Computed values

According to DFT (r2SCAN), tetragonal Al5As4P [I-4, tetragonal] has a volumetric mass density of 3.453 g/cc, a mean nearest-neighbor separation of 2.419 Å, a unit-cell edge length a of 8.912 Å, a c of 5.637 Å and an avg. NN distance at the Al site (4 neighbors) of 2.441 Å.

At the DFT-PBEsol level, rhombohedral AuN3Y4 [R-3m, rhombohedral] shows a volumetric mass density of 7.46 g/cc, a decomposition energy ΔEd (compound minus competing phases) of 96 meV/atom and a total density of states (TDOS) at EF of 0.32 per eV per atom.

According to DFT (r2SCAN), LaAu11Al [C2/m] has a volumetric mass density of 15.7 g/cc.

At the DFT (r2SCAN) level, AlV8N9 [P63/mmc] shows a volumetric mass density of 6.13 g/cc, a decomposition energy ΔEd (compound minus competing phases) of 31 meV/atom, a cohesive energy Ec of 6.02 eV/atom and a total density of states (TDOS) at EF of 0.08 per eV per atom.

According to DFT (r2SCAN), monoclinic Co4GeNb5 [C2/m, monoclinic] has a volumetric mass density of 8.92 g/cc, a decomposition energy ΔEd (compound minus competing phases) of 50 meV/atom, a cohesive energy Ec of 5.69 eV/atom and a total density of states (TDOS) at EF of 0.70 per eV per atom.

In experiments on MoO3 (Pnma), the density is 4.72 g/cm³ (molybdite). According to r²SCAN+U, orthorhombic MoO3 has a volumetric mass density of 4.61 g/cc and a decomposition energy ΔEd (compound minus competing phases) of 29 meV/atom.

According to DFT (r2SCAN), hexagonal CuDyPb [P6_3mc, hexagonal] has a volumetric mass density of 10.81 g/cc, a decomposition energy ΔEd (compound minus competing phases) of 26 meV/atom and a total density of states (TDOS) at EF of 0.12 per eV per atom.

According to DFT (r2SCAN), HfZrB4 [Pmmm] has a volumetric mass density of 8.59 g/cc, a decomposition energy ΔEd (compound minus competing phases) of 0 meV/atom and a total density of states (TDOS) at EF of 0.09 per eV per atom.

According to DFT (r2SCAN), monoclinic IrMo2Re [P2_1/m, monoclinic] (spin-restricted) has a volumetric mass density of 15.68 g/cc, a cohesive energy Ec of 6.47 eV/atom and a total density of states (TDOS) at EF of 0.636 per eV per atom.

As measured, Ag4CuI5 (miersite, F-43m) has a density of 5.64 g/cm³. At the r²SCAN+rVV10 level, tetragonal Ag4CuI5 [P4/n, tetragonal] shows a volumetric mass density of 6.18 g/cc, a decomposition energy ΔEd (compound minus competing phases) of 19 meV/atom and a cohesive energy Ec of 2.64 eV/atom.

According to DFT (r2SCAN), non-crystalline Zr64W36 (remark: a learned potential made the glass) has a gravimetric density of 10.050 g/cc, an average coordination number Z of 12.58, a bond length averaged over all bonds of 3.092 Å and a per-atom formation energy of 0.210 eV/atom.

According to r²SCAN+rVV10, Ge37Sb25S38 glass (remark: a learned potential made the glass) has a gravimetric density of 4.418 g/cc, a Young's modulus of 35.831 GPa, an average coordination number Z of 3.000, a bond length averaged over all bonds of 2.486 Å and a per-atom formation energy of -0.083 eV/atom.

At the r²SCAN+rVV10 level, orthorhombic K2PbTe2 [Cmc2_1, orthorhombic] shows a volumetric mass density of 4.72 g/cc, a decomposition energy ΔEd (compound minus competing phases) of 12 meV/atom and a cohesive energy Ec of 2.91 eV/atom.

According to DFT (r2SCAN), cubic CMg2Sc6 [Fm-3m, cubic] has a volumetric mass density of 2.78 g/cc.

In experiments on P2SiZn (I-42d), the density is 3.35 g/cm³ (chalcopyrite, pycnometric). At the r²SCAN+rVV10 level, chalcopyrite P2SiZn [I-42d, tetragonal] shows a volumetric mass density of 3.44 g/cc, a decomposition energy ΔEd (compound minus competing phases) of -161 meV/atom and a cohesive energy Ec of 3.80 eV/atom.

At the DFT (r2SCAN) level, tetragonal MoNi2O5 [I4_1/amd, tetragonal] shows a volumetric mass density of 4.88 g/cc, a decomposition energy ΔEd (compound minus competing phases) of 124 meV/atom and a cohesive energy Ec of 5.19 eV/atom.

According to r²SCAN+rVV10, orthorhombic Ag2GeO3 [P2_12_12_1, orthorhombic] has a volumetric mass density of 6.60 g/cc, a decomposition energy ΔEd (compound minus competing phases) of 35 meV/atom and a cohesive energy Ec of 4.13 eV/atom.

According to DFT (r2SCAN), non-crystalline Fe88P12 (remark: a learned potential made the glass) has a gravimetric density of 7.288 g/cc, an average coordination number Z of 12.425, a bond length averaged over all bonds of 2.575 Å and a per-atom formation energy of -0.014 eV/atom.

At the DFT (r2SCAN) level, Y3GaN [Pm-3m] (+0.8% uniaxial strain along [001]) shows a volumetric mass density of 5.448 g/cc, a mean nearest-neighbor separation of 2.565 Å, a min. Ga–1NN distance of 3.345 Å, a distance from gallium to the furthest atom in its first coordination sphere of 3.360 Å and a mean strain normal to the load axis of -0.133 %.

At the DFT (r2SCAN) level, monoclinic MgN5Nb2Sc [P2/m, monoclinic] shows a volumetric mass density of 4.64 g/cc and a cohesive energy Ec of 6.07 eV/atom.

According to DFT (r2SCAN), TaSn [P4/m] has a volumetric mass density of 12.46 g/cc, a decomposition energy ΔEd (compound minus competing phases) of 269 meV/atom, a cohesive energy Ec of 5.40 eV/atom and a total density of states (TDOS) at EF of 0.45 per eV per atom.

At the DFT (r2SCAN) level, tetragonal HgLi2SnTe4 [I-42m, tetragonal] shows a volumetric mass density of 5.306 g/cc, a mean nearest-neighbor separation of 2.758 Å, a unit-cell edge length a of 6.404 Å and an avg. NN distance at the Li site (4 neighbors) of 2.738 Å.

At the r²SCAN+rVV10 level, 67.5ZrO2-22.5Ta2O5-9.9Al2O3 glass (mol%) (remark: a learned potential made the glass) shows a specific mass of 6.09 g/cc.

According to DFT (r2SCAN), Fe5B2Ge [I4/mcm] has a volumetric mass density of 7.547 g/cc, a mean nearest-neighbor separation of 2.119 Å, a unit-cell edge length a of 5.595 Å, a c of 10.50 Å and an average distance between Ge and its 10 nearest neighbours of 2.456 Å.